DFT results

Compound; Space group; experiment; Functional; Remark; Result
orthorhombic ruthenium diselenide; Pnnm; "RuSe2 (Pa-3): cohesive energy 4.59 eV per atom (heats of formation); RuSe2 (pyrite, Pa-3): density 8.25 g/cm³"; r²SCAN; -; "energy above hull 13 meV/atom; cohesive energy 4.30 eV/atom; density 7.80 g/cm³"
C13H7Cl3O3; P-1; -; r²SCAN+rVV10; -; "energy above hull 272 meV/atom; cohesive energy 5.19 eV/atom; density 1.78 g/cm³"
hexagonal aluminum monoselenide; P63/mmc; -; r²SCAN+rVV10; -; "energy above hull 11 meV/atom; cohesive energy 4.04 eV/atom; density 3.51 g/cm³"
rhombohedral V2NaCsBr8; R-3; -; r²SCAN+U+rVV10; -; "energy above hull 81 meV/atom; density 3.77 g/cm³"
triclinic C18H20O; P-1; -; r²SCAN+rVV10; -; "energy above hull 147 meV/atom; cohesive energy 4.91 eV/atom; density 1.25 g/cm³"
In4VCl6; P4/mnc; -; r²SCAN+U+rVV10; -; "energy above hull 13 meV/atom; density 4.06 g/cm³"
rhombohedral Mo4Cu3O12; R-3; -; r²SCAN+U; -; "energy above hull 4 meV/atom; density 6.08 g/cm³"
KCaMoCl6; P-31c; -; r²SCAN+U+rVV10; -; "energy above hull 14 meV/atom; density 2.48 g/cm³"
monoclinic C12H16N4O6S; P21; -; r²SCAN+rVV10; -; "energy above hull 217 meV/atom; cohesive energy 4.70 eV/atom; density 1.69 g/cm³"
orthorhombic PtCuRb2O4; Amm2; -; r²SCAN; -; "energy above hull 62 meV/atom; cohesive energy 3.84 eV/atom; density 4.96 g/cm³; formation energy with spin-orbit coupling -1.048 eV/atom"
hexagonal Al2Cu2Bi2S3Cl8; P63/m; -; r²SCAN+rVV10; -; "energy above hull 8 meV/atom; cohesive energy 3.58 eV/atom; density 3.86 g/cm³; formation energy with spin-orbit coupling -1.167 eV/atom"
LiMnOsO6; C2; -; r²SCAN; -; "energy above hull 136 meV/atom; cohesive energy 4.82 eV/atom; density 5.51 g/cm³; formation energy with spin-orbit coupling -1.488 eV/atom"
monoclinic LaPb2TlS4; P2/m; -; r²SCAN+rVV10; -; "energy above hull 58 meV/atom; cohesive energy 4.29 eV/atom; density 6.80 g/cm³; formation energy with spin-orbit coupling -1.071 eV/atom"
rhombohedral InLaBa3S6; R-3c; -; r²SCAN+rVV10; -; "energy above hull 0.0 meV/atom; cohesive energy 5.07 eV/atom; density 4.73 g/cm³"
monoclinic TiMgKBr6; Cc; -; r²SCAN+U+rVV10; -; "energy above hull 21 meV/atom; density 3.49 g/cm³"
monoclinic TaOBr2Cl; C2/m; -; r²SCAN+rVV10; -; "energy above hull 2 meV/atom; cohesive energy 4.89 eV/atom; density 5.28 g/cm³; formation energy with spin-orbit coupling -1.790 eV/atom"
Ca2ZnAsN; P21/m; -; r²SCAN; -; "energy above hull 0.0 meV/atom; cohesive energy 3.71 eV/atom; density 3.98 g/cm³"
monoclinic AlTeI; C2/m; -; r²SCAN+rVV10; -; "energy above hull 0.0 meV/atom; cohesive energy 3.21 eV/atom; density 4.33 g/cm³; formation energy with spin-orbit coupling -0.629 eV/atom"
Cs3NbH8; Cm; -; r²SCAN; -; "energy above hull 0.0 meV/atom; cohesive energy 2.52 eV/atom; density 3.75 g/cm³"
monoclinic PuYBa2S6; P21/c; -; r²SCAN+rVV10; -; "energy above hull 75 meV/atom; cohesive energy 5.22 eV/atom; density 4.91 g/cm³; formation energy with spin-orbit coupling -2.146 eV/atom"
orthorhombic Rb2GeAs2; Ibam; -; r²SCAN+rVV10; -; "energy above hull 0.0 meV/atom; cohesive energy 2.89 eV/atom; density 3.97 g/cm³"
monoclinic C6H18Cl4MnN2; P21/c; -; r²SCAN+rVV10; -; "energy above hull 47 meV/atom; cohesive energy 3.93 eV/atom; density 1.54 g/cm³"
hexagonal Pb7Cl2F12; P-6; density 8.19 g/cm³ (single crystal, measured density); r²SCAN; -; "energy above hull 0.0 meV/atom; cohesive energy 3.98 eV/atom; density 8.03 g/cm³; formation energy with spin-orbit coupling -2.293 eV/atom"
orthorhombic ZrScAgS4; Imma; -; r²SCAN; -; "energy above hull 0.0 meV/atom; cohesive energy 5.11 eV/atom; density 4.00 g/cm³"
Hf2FePdBi2; I-42d; -; r²SCAN; -; "energy above hull 69 meV/atom; cohesive energy 4.64 eV/atom; density 12.42 g/cm³; formation energy with spin-orbit coupling -0.247 eV/atom"
monoclinic K5CmMo4O16; P2/m; -; r²SCAN; -; "energy above hull 4 meV/atom; cohesive energy 5.34 eV/atom; density 4.11 g/cm³; net moment 7 μB per formula unit; formation energy with spin-orbit coupling -2.411 eV/atom"
CsTiGeI6; C2; -; r²SCAN+U+rVV10; -; "energy above hull 62 meV/atom; density 4.09 g/cm³; formation energy with spin-orbit coupling -0.862 eV/atom"
Rb2CeCu2Se4; C2/m; -; r²SCAN+rVV10; -; "energy above hull 0.0 meV/atom; cohesive energy 4.06 eV/atom; density 5.34 g/cm³"
rhombohedral V2KRbBr8; R-3; -; r²SCAN+U+rVV10; -; "energy above hull 81 meV/atom; density 3.45 g/cm³"
Zn3(PO4)2·8H2O; C2/m; -; r²SCAN+rVV10; -; "energy above hull 0.0 meV/atom; cohesive energy 4.04 eV/atom; density 3.04 g/cm³"
triclinic C13H13ClN4O7; P-1; -; r²SCAN+rVV10; -; "energy above hull 486 meV/atom; cohesive energy 4.67 eV/atom; density 1.68 g/cm³"
Ho3Al5O12; Ia-3d; density 6.3 g/cm³ (garnet); r²SCAN; 4f levels left out; "energy above hull 0.0 meV/atom; density 6.38 g/cm³"